Simulation summary

## CrVMoO7 (P-1, triclinic), evaluated at temperature T = 300 K
r2SCAN+U results
cubic anharmonic force as a percentage of the harmonic force at classical thermal displacements: 14

## Cd(0001) contact to 1L GeS
r2SCAN+rVV10 results
ideal work of separation (unrelaxed): 0.497 J/m^2
equilibrium interlayer distance deq: 3.09 Å
contact work function: 3.89 eV
shift of the vacuum level caused by the 2D overlayer: 0.111 eV

## Fe6SiC2F6 (P-31m, trigonal)
PBEsol+DMFT results
maximum long-time d-shell magnetic moment in the paramagnetic phase: 2.994 μB
maximum short-time (τ = 0) d-shell moment: 3.202 μB

## ZrO (P-62m, hexagonal), lattice fixed to that of TiO
r2SCAN results
ρλ along the c-axis: 75.00 10⁻¹⁶ Ω m²

## Sn2(PO4)Cl (Ama2, orthorhombic), conduction electrons
r2SCAN+SOC results
Seebeck coefficient S at T = 600 K and doping concentration 1e+18 cm⁻³: -620 μV K⁻¹
Seebeck coefficient S at T = 600 K and doping concentration 1e+19 cm⁻³: -422 μV K⁻¹
Seebeck coefficient S at T = 600 K and doping concentration 1e+20 cm⁻³: -233 μV K⁻¹
Seebeck coefficient S at T = 600 K and doping concentration 1e+21 cm⁻³: -84 μV K⁻¹

## LaZr8 (I4/mmm)
PET-OMAD-S (machine-learned potential) results
remark: without LO-TO splitting
highest-frequency Γ mode without LO–TO splitting: 163 1/cm

## BaMg2Se3 (Immm, orthorhombic)
r2SCAN+rVV10 results
remark: without LO-TO splitting
highest-frequency Γ mode without LO–TO splitting: 288 1/cm

## Nb3B2S (P6_3/mmc, hexagonal)
r2SCAN results
size of the S NMR quadrupolar coupling CQ: 3.34 MHz
maximum sulfur nuclear quadrupole resonance (NQR) frequency: 1.67 MHz

## CoSnBr6 (R-3, rhombohedral)
MN15 results
calculated VBM–CBM gap: 3.5 eV

## NaBaP3O9 (P212121), N on O's site, site 4a at 0.08 0.4 0.78
r2SCAN with HSE06 band edges results
number of unpaired electrons (q = 0): 1
number of unpaired electrons (q = -1): 0.00

## NaPb2LaI8 (P2/m, monoclinic)
r2SCAN+rVV10 results
avg. Bader vol. (Na): 10.2 Å³
avg. Bader vol. (Pb): 26.9 Å³
avg. Bader vol. (La): 23.3 Å³
avg. Bader vol. (I): 53.0 Å³

## Lu3SeS2 (P-3m1)
r2SCAN results
ρ(300 K): 51 μΩ·cm

## AgIn5Te8 (P-42m, tetragonal), gap: HSE06, wavelength: 589, thickness: 500
r2SCAN+rVV10 with independent particles and HSE06's gap results
polarization-dependent absorption edge shift: 0.30 eV
linear absorption coefficient at a wavelength of 589 nm: 9.84 per μm
maximum theoretical power conversion efficiency (PCE) of a solar absorber layer 500 nm thick: 29.7 %
ε∞ (IPA): 9.13

## Si3H (R-3m)
r2SCAN+rVV10 shifted to the HSE06 gap results
ordinary refractive index at 589 nm: 3.33
n (E ∥ c, λ = 589 nm): 2.88

## cubic NaCl(100) on top of cubic BN(100)
r2SCAN+rVV10 results
W_sep: 0.316 J/m^2
minimum distance across the interface d_min: 2.03 Å
interface dipole: -0.826 eV

## Y2ZrP3 (I4/mmm, tetragonal)
r2SCAN results
mean Bader effective charge QB of Y: 1.80 e
mean Bader effective charge QB of Zr: 1.85 e
mean Bader effective charge QB of P: -1.82 e

## Ca3Pt3Al (Cmcm, orthorhombic)
r2SCAN results
avg. Bader vol. (Ca): 14.1 Å³
avg. Bader vol. (Pt): 33.2 Å³
avg. Bader vol. (Al): 11.6 Å³

## UCo (I213), (211) surface, ending in U (out of UCo) over Co
r2SCAN results
E_vac − EF: 3.3 eV

## Mg2Au4ZnSn (R-3m, rhombohedral)
r2SCAN results
L*: 91
CIELAB a*: -1
CIELAB yellow-blue coordinate b*: 0.00
chroma in the CIE L*a*b* colour space: 1

## TiSn4S10 (P-3m1)
rev-vdW-DF2 results
mean atomic volume: 22 Å³/atom

## Ca6VMo5O24 (P-1)
r2SCAN+U results
density: 4.12 g/cm^3
energy above the convex hull of competing phases: 23 meV per atom

## CoRuCu16 (C2/m, monoclinic)
PBEsol results
near-Fermi-level density of states (DOS, window half-width ≈ 0.4 eV): 0.683 states/eV per atom
DOS spin polarization near EF: -29.67 %
largest atomic spin magnetic moment: 1.373 μB

## Li2SeO4·H2O (P2_1, monoclinic)
r2SCAN results
rms displacement of Se along the a axis at 298 K: 0.108 Å
r.m.s. amplitude of vibration of selenium parallel to the b axis at 298 K: 0.102 Å
r.m.s. amplitude of thermal vibration of Se along the c-axis at T = 298 K: 0.098 Å
rms displacement of O along the a axis at 298 K: 0.141 Å
r.m.s. amplitude of vibration of oxygen parallel to the b axis at 298 K: 0.144 Å
r.m.s. amplitude of thermal vibration of O along the c-axis at T = 298 K: 0.138 Å

## PbFePtO6 (P-3, trigonal)
r2SCAN results
largest on-site spin moment (sphere-integrated): 2.19 μB

## Rb3BeF5 (I4/mcm, tetragonal)
r2SCAN results
E_f: -3.2 eV atom⁻¹

## PdTe2O5(110) surface (C2/c, monoclinic), top layer Te (out of TeO2), then O, 2 O (out of TeO2) and Te
r2SCAN+rVV10 results
directionally averaged tensile surface stress: 0.6 N/m

## CH on MoSTe
r2SCAN+rVV10 with HSE06 band edges results
conduction band discontinuity ΔEc (positive if higher in CH): 2.17 eV

## Rh2Ga (Pnma, orthorhombic)
r2SCAN results
rhodium 4d density of states at the Fermi energy per eV per rhodium atom: 0.78
gallium 4s density of states at the Fermi energy per eV per gallium atom: 0.037
gallium 4p density of states at the Fermi energy per eV per gallium atom: 0.11

## Sr6MgCu2 (Immm, orthorhombic)
r2SCAN results
saturation magnetization: 0.014 T
spin polarisation at the Fermi level: 0.0 %

## Ag4Mo5O17 (P-1, triclinic)
HSE06 results
calculated Eg (direct): 2.77 eV
calculated band gap with SOC: 2.74 eV

## LiZrPtGa (F-43m, cubic)
HSE06 results
remark: doubtful: two programs disagree under PBEsol
k at 589 nm: 0.001

## half-Heusler LuNiBi (F-43m, cubic)
r2SCAN results
rms vibrational amplitude of lutetium along a single axis at T = 298 K: 0.074 Å
rms vibrational amplitude of nickel along a single axis at T = 298 K: 0.081 Å
rms vibrational amplitude of bismuth along a single axis at T = 298 K: 0.071 Å